DFT results

formula  space group  method  remark  result
CsBa2TlI6  R3  DFT (r2SCAN)  -  volume of the conventional unit cell (hexagonal axes) 1666 Å³; number of formula units Z 3
CoNiB2  Amm2  DFT-PBE  -  volume of the conventional unit cell (Z = 2) 63.48 Å³; volume per atom 7.935 Å³
NiCuAl2  P-6m2  hybrid DFT (HSE06)  -  volume of the conventional unit cell (Z = 1) 51.84 Å³
BaGaSn  P63/mmc  DFT (r2SCAN)  -  volume of the conventional unit cell 383.2 Å³; number of atoms in the cell 12
FrAg3S2  P-3m1  HSEsol  -  volume of the conventional unit cell 191.9 Å³; number of atoms in the cell 6
Y2MgZrN  P4/mmm  DFT (r2SCAN)  -  volume of the conventional unit cell 107.3 Å³; number of formula units Z 1; volume per atom 21.47 Å³
Y4Ni2Ge4Bi  C2/m  DFT (r2SCAN)  -  volume of the conventional unit cell 449.7 Å³; number of formula units Z 2
AcTaO4  I41/a  DFT (r2SCAN)  -  volume of the conventional unit cell (24 atoms) 367.2 Å³
Te  Pm-3m  SevenNet-0 (machine-learned potential)  -  volume of the conventional unit cell (1 atom) 32.74 Å³
La2ZnHfO6  R-3  MACE-MPA-0 (machine-learned potential)  -  volume of the conventional unit cell (hexagonal axes, Z = 3) 405.0 Å³; volume per atom 13.50 Å³
Sr2TeBr2  R-3m  HSE06+D3  -  volume of the conventional unit cell (hexagonal axes) 565.2 Å³; number of atoms in the cell 15; volume per atom 37.68 Å³
PbSnZnSe3  P3m1  PET-OMat-S (machine-learned potential)  doubtful: it relaxed to a cell whose proportions differ from the given one's by over 8%  volume of the conventional unit cell (6 atoms) 162.5 Å³; volume per atom 27.08 Å³
AgNCO  R3m  PET-OMat-S (machine-learned potential)  -  volume of the conventional unit cell (hexagonal axes, 12 atoms) 191.6 Å³
KBiTiReO6  R3m  hybrid DFT (HSE06)  -  volume of the conventional unit cell (hexagonal axes, 30 atoms) 382.5 Å³
KCu2NbS4  Ama2  r²SCAN+rVV10  -  volume of the conventional unit cell 729.0 Å³; number of atoms in the cell 32
SrMoSe3  Pm-3m  DFT-PBEsol  -  volume of the conventional unit cell 121.5 Å³; number of atoms in the cell 5
CuClI  P-1  DFT (r2SCAN)  -  volume of the conventional unit cell (6 atoms) 165.8 Å³; volume per atom 27.64 Å³
NbC  P-6m2  DFT (LDA)  -  volume of the conventional unit cell (2 atoms) 22.14 Å³; volume per atom 11.07 Å³
MgZnSnO4  Imma  r²SCAN+rVV10  -  volume of the conventional unit cell (28 atoms) 318.1 Å³; volume per atom 11.36 Å³
K2MgI4  Cmmm  DFT-PBEsol  -  volume of the conventional unit cell 629.1 Å³; number of atoms in the cell 14; volume per atom 44.94 Å³
CuInTe2  I-42d  PET-OMAD-S (machine-learned potential)  -  volume of the conventional unit cell 475.9 Å³; number of atoms in the cell 16
K2VO2F3  Pnma  DFT (r2SCAN)  -  volume of the conventional unit cell 466.9 Å³; number of formula units Z 4
CsFeCl4  Pnma  r²SCAN+U+rVV10  -  volume of the conventional unit cell (24 atoms) 756.5 Å³
D022 NbAl3  -  PET-MAD-S 1.6 (machine-learned potential)  -  volume of the conventional unit cell 126.1 Å³; number of atoms in the cell 8